DFT results

Task: estimate the r²SCAN result for Zr12TaIn3 (P4/mmm).
Answer: product of resistivity and electron mean free path along the least favourable axis 27.1 ×10⁻¹⁶ Ω m²

Task: estimate the r²SCAN result for Sc4RuGa3 (P4/mmm).
Answer: product of resistivity and electron mean free path along the least favourable axis 28.0 ×10⁻¹⁶ Ω m²

Q: What does r2SCAN+rVV10 give for Co2SeS (P2)?
A: The product of resistivity and electron mean free path along the least favourable axis is 63.0 ×10⁻¹⁶ Ω m².

Task: estimate the r²SCAN result for Sr2CaPt9 (R-3m).
Answer: product of resistivity and electron mean free path along the least favourable axis 35.1 ×10⁻¹⁶ Ω m²

Task: estimate the r²SCAN result for Y2Rh5B4 (Fmmm).
Answer: product of resistivity and electron mean free path along the least favourable axis 31.7 ×10⁻¹⁶ Ω m²

Task: estimate the r²SCAN result for Ta4CoZn (P4/mcc).
Answer: product of resistivity and electron mean free path along the least favourable axis 16.1 ×10⁻¹⁶ Ω m²

Q: What does r²SCAN give for CaPt5P (P4/mmm)?
A: The product of resistivity and electron mean free path along the least favourable axis is 19.8 ×10⁻¹⁶ Ω m².

Task: estimate the r2SCAN+rVV10 result for LaFeP (P4/nmm).
Answer: product of resistivity and electron mean free path along the least favourable axis 82.2 ×10⁻¹⁶ Ω m²

Q: What does r²SCAN give for La3NiRh2In2Sn (Amm2)?
A: The product of resistivity and electron mean free path along the least favourable axis is 35.7 ×10⁻¹⁶ Ω m².

Q: What does r²SCAN give for Ba2Ir3PdSb4 (P-4m2)?
A: The product of resistivity and electron mean free path along the least favourable axis is 52.5 ×10⁻¹⁶ Ω m².

Task: estimate the r²SCAN result for ZrRh3In2 (Cmmm).
Answer: product of resistivity and electron mean free path along the least favourable axis 75.9 ×10⁻¹⁶ Ω m²

Task: estimate the r²SCAN result for TiRhPtIn (I-4m2).
Answer: product of resistivity and electron mean free path along the least favourable axis 62.4 ×10⁻¹⁶ Ω m²

Q: What does r²SCAN give for Pt2Cu2Au3 (P-1)?
A: The product of resistivity and electron mean free path along the least favourable axis is 14.0 ×10⁻¹⁶ Ω m².

Task: estimate the r²SCAN result for EuZn2Sn2 (P21/m).
Answer: product of resistivity and electron mean free path along the least favourable axis 189 ×10⁻¹⁶ Ω m²

Q: What does r²SCAN give for NaAmO2 (I41/amd)?
A: The product of resistivity and electron mean free path along the least favourable axis is 88.1 ×10⁻¹⁶ Ω m² and the transport spin polarization is 100 %.

Q: What does r²SCAN give for Mg3Zn2Ga3 (Cmcm)?
A: The product of resistivity and electron mean free path along the least favourable axis is 18.3 ×10⁻¹⁶ Ω m².

Q: What does r²SCAN give for SrPdPtGa2 (P4/nmm)?
A: The product of resistivity and electron mean free path along the least favourable axis is 30.9 ×10⁻¹⁶ Ω m².

Task: estimate the r²SCAN result for YPtSi (I4_1md).
Answer: product of resistivity and electron mean free path along the least favourable axis 18.6 ×10⁻¹⁶ Ω m²

Q: What does r²SCAN give for Co2Ru2Ir5 (P-1)?
A: The product of resistivity and electron mean free path along the least favourable axis is 14.3 ×10⁻¹⁶ Ω m².

Q: What does r²SCAN give for SrMnGa2Ge (P4/mmm)?
A: The product of resistivity and electron mean free path along the least favourable axis is 32.3 ×10⁻¹⁶ Ω m².

Q: What does r²SCAN give for Zr4IrBi2 (I4/mcm)?
A: The product of resistivity and electron mean free path along the least favourable axis is 94.8 ×10⁻¹⁶ Ω m².

Q: What does r2SCAN+rVV10 give for Sr2GaBr (P2_1/m)?
A: The product of resistivity and electron mean free path along the least favourable axis is 567 ×10⁻¹⁶ Ω m².

Q: What does r²SCAN give for Nb5MnRu6 (Immm)?
A: The product of resistivity and electron mean free path along the least favourable axis is 28.7 ×10⁻¹⁶ Ω m².

Task: estimate the r²SCAN result for MgPd6Cu2 (P4_2/mnm).
Answer: product of resistivity and electron mean free path along the least favourable axis 12.9 ×10⁻¹⁶ Ω m²